DFT results

We ran r2SCAN+rVV10 on SrAu2Se2 (I41/amd) and found that its B_0 is 40 GPa.

When BiAuPd2 (Pmma) is calculated with r2SCAN+rVV10, the B_0 is 139 GPa.

When SnIn3Ir2Ba2 (Cm) is calculated with DFT-r2SCAN, the B_0 is 55 GPa.

When ZrSe2S (P21/m) is calculated with r2SCAN+rVV10, the B_0 is 40 GPa.

We ran DFT-r2SCAN on Cr3Sr2As2O2 (I4/mmm) and found that its B_0 is 76 GPa.

We ran r2SCAN+rVV10 on Ga2SiPo (I-42d) and found that its B_0 is 56 GPa.

When MgSn2Pb2S5 (R3m) is calculated with MACE-MPA-0 (machine-learned potential), the B_0 is 55 GPa.

When Mg2CoGe2 (C2/m) is calculated with DFT-r2SCAN, the B_0 is 80 GPa.

When MnK6S4 (P6_3mc) is calculated with r2SCAN+rVV10, the B_0 is 26 GPa.

When InPb4Te5 (I4/mmm) is calculated with DFT-r2SCAN, the B_0 is 42 GPa.

When IrTi (Cmmm) is calculated with MACE-MPA-0 (machine-learned potential), the B_0 is 218 GPa.

When C8H9Cl2NO4 (P-1) is calculated with r2SCAN+rVV10, the B_0 is 15 GPa.

We ran r2SCAN+U on calcite-type chromium borate and found that its B_0 is 214 GPa.

When Cu2Ni2MnGd (Cmmm) is calculated with DFT-r2SCAN, the B_0 is 125 GPa.

When RhRu4Sc5 (P4/mmm) is calculated with DFT-r2SCAN, the B_0 is 152 GPa.

When Sn4Pd3MgSr2 (P-4m2) is calculated with DFT-r2SCAN, the B_0 is 70 GPa.